hybrid DFT (HSE06) run on ZrNb2WN4(11-20) surface (P3m1), film thickness 4.5 Å (remark: doubtful: it includes the strain energy of another functional's geometry) finished: γ_surf = 2.33 J/m²
RPBE run on Pd7Au4Hg(001) surface (P-1) finished: γ_surf = 0.81 J/m²
DFT (PBEsol) run on wurtzite BP(10-10) surface, film thickness 16.5 Å finished: γ_surf = 1.68 J/m²
DFT (r2SCAN) run on ZnAlP2N5(100) surface (Cm) (remark: may be polar) finished: γ_surf = 1.64 J/m²
DFT (r2SCAN) run on Nd3MgAlS7(21-31) surface (P63) finished: γ_surf = 0.79 J/m²
DFT (r2SCAN) run on Ag4Al5 (P-1), (001) surface, 13.5 Å film finished: γ_surf = 0.76 J/m²
DFT (r2SCAN) run on Sr7Cu16VSi8Se32(1-11) surface (P1) finished: γ_surf = 0.22 J/m²
DFT (r2SCAN) run on Fe10Al6B(0001) surface (P-31m) finished: γ_surf = 1.95 J/m²
PET-OMat-S (machine-learned potential) run on CrCo5Al4(110) surface (P4/mmm), film thickness 8.0 Å finished: γ_surf = 2.12 J/m²
DFT (r2SCAN) run on CuAl3Sb2Te2(001) surface (P-4m2) finished: γ_surf = 0.30 J/m²
DFT-LDA run on YSc2N(11-20) surface (R-3m), film thickness 6.5 Å (remark: doubtful: it includes the strain energy of another functional's geometry) finished: γ_surf = 1.64 J/m²
DFT (r2SCAN) run on FeTi2(PO4)3(01-12) surface (R-3c), terminated by a half-occupied layer of O, with a half-occupied layer of Fe, a half-occupied layer of O and 2 O beneath finished: γ_surf = 0.67 J/m²
DFT (r2SCAN) run on Hf2Al3(010) surface (Fdd2), Al-terminated, with Hf beneath finished: γ_surf = 2.20 J/m²
DFT (r2SCAN) run on Ti5Si2Sb2(100) surface (Cmce) finished: γ_surf = 0.76 J/m²
MS0 run on BaZnO2 (Pna21), (100) surface, 12.6 Å film (remark: doubtful: it includes the strain energy of another functional's geometry) finished: γ_surf = 0.48 J/m²
DFT (PBEsol) run on Ni7PdSi8(010) surface (P-1), spin-restricted finished: γ_surf = 1.96 J/m²
GAM run on AgBi2S3F(010) surface (P21/m), film thickness 9.8 Å (remark: doubtful: it includes the strain energy of another functional's geometry) finished: γ_surf = 0.19 J/m²
r2SCAN+rVV10 run on Zn2SnSe4(001) surface (I-42m), terminated by a half-occupied layer of Sn, with 2 Se beneath finished: γ_surf = 0.67 J/m²
DFT (r2SCAN) run on Na8Tl7Ni8GeF48(100) surface (C2) finished: γ_surf = 0.94 J/m²
r2SCAN+rVV10 run on In5Bi2Te(103) surface (I4/mcm) finished: γ_surf = 0.48 J/m²
DFT (r2SCAN) run on SmIr3B2(0001) surface (P6/mmm), terminated by a half-occupied layer of SmB2, with 3 Ir beneath finished: γ_surf = 2.17 J/m²
optPBE-vdW run on LaRuSn3(100) surface (I4mm), film thickness 4.7 Å (remark: doubtful: it includes the strain energy of another functional's geometry) finished: γ_surf = 0.85 J/m²
DFT (r2SCAN) run on Hf3SnO8 (P2), (021) surface finished: γ_surf = 1.61 J/m²
DFT (r2SCAN) run on Ni2BeSi(10-2) surface (P21), spin-restricted finished: γ_surf = 2.14 J/m²